{"formula": "IrMg₆Rh₂", "sg": "P-3m1, trigonal", "xc": "r²SCAN", "modulus of elasticity in shear [GPa]": 46.3, "E-modulus [GPa]": 118, "Poisson's ratio (μ)": 0.28, "density ρ [g cm⁻³]": 6.08, "hydrostatic bulk modulus [GPa]": 87.9, "universal anisotropic index": 0.70}
{"formula": "Mo₂Na₂O₁₂TlW₂", "sg": "P4₂/nnm, tetragonal", "xc": "PBEsol", "modulus of elasticity in shear [GPa]": 112, "E-modulus [GPa]": 284}
{"formula": "Zr2TaIn", "sg": "P4/mmm", "xc": "r²SCAN", "modulus of elasticity in shear [GPa]": 41.8, "E-modulus [GPa]": 112, "Poisson's ratio (μ)": 0.34, "density ρ [g cm⁻³]": 9.31, "hydrostatic bulk modulus [GPa]": 114, "universal anisotropic index": 2.5}
{"formula": "IKNiO₆", "sg": "P312, trigonal", "xc": "r²SCAN", "modulus of elasticity in shear [GPa]": 33.4, "E-modulus [GPa]": 85.1, "Poisson's ratio (μ)": 0.27, "density ρ [g cm⁻³]": 4.12, "hydrostatic bulk modulus [GPa]": 50.1, "universal anisotropic index": 3.0}